## trigonal InBPAs (P3m1, no. 156)
DFT-PBE results
volume of the unit cell (4 atoms): 78.96 Å³
volume per atom: 19.74 Å³

## orthorhombic Mg₅NiAg₂ (Pbam, no. 55)
DFT-r2SCAN results
volume of the unit cell (Z = 2): 285.3 Å³

## Pb2SSe (P4/mmm)
DFT-PBE results
volume of the unit cell: 114.2 Å³
number of formula units Z: 1

## La2MnO2 (I4/mmm)
DFT-r2SCAN results
remark: not the ground state; doubtful: it relaxed to a cell whose proportions differ from the given one's by over 8%
volume of the unit cell (Z = 2): 245.9 Å³

## CuAlSnS4 (Cmcm)
DFT-r2SCAN results
volume of the unit cell: 565.3 Å³
number of atoms in the cell: 28

## monoclinic Rb₂ZrW₃O₁₂ (C2, no. 5)
DFT-r2SCAN results
volume of the unit cell: 575.3 Å³
number of formula units Z: 2

## tetragonal BaLaAlO₄ (I4mm, no. 107)
DFT-PBE results
volume of the unit cell: 195.1 Å³
number of formula units Z: 2
volume per atom: 13.93 Å³

## monoclinic InGa₂AlAs₄ (Pm, no. 6)
PET-MAD-S 1.6 (machine-learned potential) results
volume of the unit cell: 193.2 Å³
number of formula units Z: 1